Calculated properties

Sc4GaS3 [I4/mmm, #139] by DFT (r2SCAN) => unscreened Drude plasma energy 3.38 eV, minimum principal-axis bare plasma energy ħω_p,min 3.13 eV, lowest plasmon energy 12.31 eV, solar absorptance of an opaque sample 52 %, daylight transmission at 10 nm thickness 39 %, width of the energy range where the principal components of Re ε differ in sign 0.00 eV
L12 MnNi3 [Pm-3m, #221], at 600 K by DFT (r2SCAN) => heat-carrier mean free path (median) 9.3 nm, median heat-carrier speed 2.7 km s⁻¹, median phonon scattering time for heat-carrying modes 3.3 ps
C-type Sc2O3, interstitial tantalum (Ta_i) by r²SCAN with HSE06 band edges => 300 K emission peak width (FWHM) for capture of a CBM electron by the +5 charge state 0.63 eV
AgBiW2O8 [I-4, #82] by DFT (r2SCAN) => Froehlich coupling parameter of the electron polaron 4.62, e⁻ polaron binding energy 187 meV, average LO phonon energy 38 meV